First-principles data

DFT-r2SCAN run on ThRe4Si2 [Pnnm, #58] finished: absorption cross section per particle volume (C_abs/V) for a small sphere immersed in water, 400 to 700 nm = 6.7 μm²/μm³, absorption cross section per particle volume (C_abs/V) for a small sphere immersed in water, 700 to 1350 nm = 3.0 μm²/μm³
HLE16 run on Au3TaSSe3 [R3m, #160] finished: average ε_∞ = 5.576, static refractive index n(0) averaged over directions = 2.361
DFT-r2SCAN run on Hf4GaC2As [P-6m2] finished: normalized first moment of the occupied C 2p projected density of states about E_F = -3.49 eV, electron occupation of the 4s subshell per arsenic atom = 1.5, normalized first moment of the occupied As 4s projected density of states about E_F = -11.25 eV, electron occupation of the 4p subshell per arsenic atom = 3.7, normalized first moment of the occupied As 4p projected density of states about E_F = -3.21 eV
r2SCAN with HSE06 band edges run on Na14Cd2O9 [P-3, #147], C replacing O, site 6g at 0.04 0.69 0.66, in the growth that favours it most (remark: further charges may be stable) finished: formation energy (E_F = E_g/2) = 4.61 eV
DFT-r2SCAN run on dysprosium sesquisulfide [Pnma, #62], at 300 K finished: size of cubic forces relative to harmonic forces in per cent for classical thermal motion = 15, % of heat-carrying phonon scattering from 4ph processes = 5, 100 × κ_C/(κ_P + κ_C) = 6
HSE06 with spin–orbit coupling run on Ag9BS6 [P1, #1], p-type transport finished: Seebeck coefficient α for a doping density of 1e+18/cm³ at 900 K = 717 μV/K, Seebeck coefficient α for a doping density of 1e+19/cm³ at 900 K = 567 μV/K, Seebeck coefficient α for a doping density of 1e+20/cm³ at 900 K = 370 μV/K, Seebeck coefficient α for a doping density of 1e+21/cm³ at 900 K = 181 μV/K
DFT-r2SCAN run on magnesium ditantalate [Pbcn, #60], at 300 K finished: κ_L along a in a single 100 nm grain = 3.1 W/mK, κ_L ∥ b (within one 100 nm grain) = 3.7 W/mK, intragrain lattice thermal conductivity along c for a grain size of 100 nm = 6.0 W/mK
DFT-r2SCAN run on Ta5Ge3 [I4/mcm], at 600 K finished: median heat-carrier MFP = 32 nm, median group velocity v_g of the heat carriers = 2.7 km s⁻¹, median lifetime of the phonons responsible for heat conduction = 12 ps
r2SCAN+U run on U(PO4)Cl [Cmcm] finished: heat of formation = -2.89 eV/atom
DFT (LDA) run on D1a WNi4, +2.4% uniaxial strain along [110] finished: density of states N(E) averaged over approximately E_F ± 0.2 eV = 0.900 states/eV per atom
DFT-r2SCAN run on YAl6Si18O2N30 [P1, #1] finished: elastic constant C44 = 114 GPa, elastic constant C55 = 115 GPa, elastic constant C66 = 125 GPa, elastic constant C14 = 6.9 GPa, elastic constant C15 = -10.9 GPa, elastic constant C16 = -5.4 GPa
DFT-r2SCAN run on ScZr2SnC [P4/mmm, #123] finished: modulus of the zirconium nuclear quadrupole coupling e²Qq/h = 109 MHz, highest ν_NQR(Zr) = 32.3 MHz, V_zz(Sn) = -1.20 ×10²¹ V/m², η_Q(Sn) = 0.00, V_zz(C) = 0.64 ×10²¹ V/m², η_Q(C) = 0.00
r2SCAN with spin–orbit coupling run on BaNiN3 [C2/m], holes (remark: The undoped crystal's own electrons and holes change the coefficient by 10 μV/K or more up to 10¹⁹ per cm³ at 600 K and up to 10²⁰ at 900 K, and the second set's often at heavier doping and lower temperature too. Those values, of which some even have their sign reversed, hang on the gap, and on giving electrons and holes the same relaxation time. r2SCAN usually makes a gap too narrow. HSE06 gives these bands a gap of 1.66 eV; The holes are so heavy that they may hop rather than move in bands, which the calculation assumes) finished: Seebeck coefficient α for a doping density of 1e+18/cm³ at 900 K = -53 μV/K, Seebeck coefficient α for a doping density of 1e+19/cm³ at 900 K = -26 μV/K, Seebeck coefficient α for a doping density of 1e+20/cm³ at 900 K = 194 μV/K, Seebeck coefficient α for a doping density of 1e+21/cm³ at 900 K = 221 μV/K
r2SCAN+DMFT at 600 K run on copper(II) aluminate [I-42d, #122], double counting: following, bands: r2scan, kelvin: 600 finished: minimum of the magnetic-ion character at the VBM and at the CBM (DMFT, 0 if gapless or if the gap is set by a wide band) = 52 %
DFT-HSE06 run on Sn4Si3C [P3m1], +1.5% biaxial strain in the (0001) plane finished: lowest ω_opt(Γ) (< 0 if imaginary) = 48.39 cm^-1
r2SCAN+U run on Ba4Y2Fe2O11 [Pmc21] finished: mass per unit volume = 5.65 g/cm³, signed distance to the hull of all other phases (positive above) = 12 meV atom⁻¹
DFT-HSE06 run on Zr4Zn3Al [P4/mmm, #123] finished: density of states N(E) averaged over approximately E_F ± 0.2 eV = 0.490 states/eV per atom
DFT-r2SCAN run on RhIr2Pt [P4mm, #99] finished: η_Q(Rh) = 0.00
DFT-r2SCAN run on Y4Se3S [Cmmm, #65] finished: shear modulus μ = 40.1 GPa, Young's modulus of elasticity = 104 GPa, Poisson coefficient = 0.30, mass per unit volume = 5.57 g/cm³, K = 84.6 GPa, Ranganathan–Ostoja-Starzewski anisotropy index = 2.6
r2SCAN+rVV10 run on ScP2S6 [R3, #146], at 600 K finished: frequency at which the normalised accumulated lattice thermal conductivity reaches 50% = 41 cm^-1, frequency at which the normalised accumulated lattice thermal conductivity reaches 90% = 85 cm^-1
HSE12 run on Ti4FeNi [P4/mmm] (remark: without LO-TO splitting) finished: ω_max(Γ) = 359 cm^-1
DFT-r2SCAN run on LaPd8Cu4 [I4/mmm, #139] finished: ε_1 at 633 nm = -3.1, Im(ε) at 633 nm = 21
DFT-r2SCAN run on KZn4Sb3O12 [R3, #146] finished: elastic constant C15 = -10.2 GPa
DFT-r2SCAN run on Al2GeO5 [Cmcm, #63] finished: band-gap shift per unit pressure = 43.7 meV/GPa, calculated volume deformation potential of the band gap a_V = -9.47 eV, calculated direct band gap deformation potential ∂E_g,dir/∂ln V = -9.47 eV, K = 217 GPa